First-principles data

Rb$_{3}$BiNp$_{2}$Se$_{6}$ (C2/m, #12) | r²SCAN+rVV10 | magnetic moment: 0.67 Bohr magnetons per atom
Rb$_{3}$In(IO$_{3}$)$_{6}$ (P$\bar{1}$, #2) | r²SCAN (remark: without LO-TO splitting) | highest optical phonon frequency at Γ: 827 cm-1
Zn$_{3}$WN$_{4}$ (Pmn2$_{1}$, #31), electron transport | HSE06 + spin-orbit coupling | thermoelectric power at 600 K and a carrier density of 1e+18 cm⁻³: -752 uV/K | thermoelectric power at 600 K and a carrier density of 1e+19 cm⁻³: -554 uV/K | thermoelectric power at 600 K and a carrier density of 1e+20 cm⁻³: -359 uV/K | thermoelectric power at 600 K and a carrier density of 1e+21 cm⁻³: -180 uV/K
GdCuO$_{2}$(10$\bar{1}$0) surface (P6$_{3}$/mmc, #194), CuO$_{2}$ termination above 2 Gd, from the bulk band edges | HSE06 | conduction band minimum below the vacuum level: 1.89 eV